| compound | symmetry | system | theory | calculated band gap [eV] |
|---|---|---|---|---|
| triclinic Ga2GeO5 | No. 2 | - | HSE | 4.61 |
| tetragonal ZrIn3 | No. 139 | (100) surface, 4.2 Å thick layer | HSE | 0.00 |